First-principles data

antifluorite Rb2S (space group Fm-3m), under 4 GPa
functional: r²SCAN+rVV10
reciprocal of the direction-averaged inverse hole effective mass: 2.192 mₑ

K2PtBr4 (space group P4/mmm), ε_biax = -1% in the (001) plane
functional: LAK
remark: doubtful
reciprocal of the direction-averaged inverse hole effective mass: 3.424 mₑ